First-principles data

Calculations on Sn3GeSe4 in No. 6 with r2SCAN+rVV10 yield an elastic tensor component C11 of 35.2 GPa, an elastic tensor component C12 of 31.8 GPa, an elastic tensor component C13 of 15.4 GPa, an elastic tensor component C22 of 78.7 GPa, an elastic tensor component C23 of 12.1 GPa and an elastic tensor component C33 of 54.5 GPa.

With DFT (r2SCAN), we obtain for SnV4O12 in No. 5 an elastic tensor component C11 of 85.3 GPa, an elastic tensor component C12 of 41.0 GPa, an elastic tensor component C13 of 21.9 GPa, an elastic tensor component C22 of 60.1 GPa, an elastic tensor component C23 of 23.1 GPa and an elastic tensor component C33 of 92.2 GPa.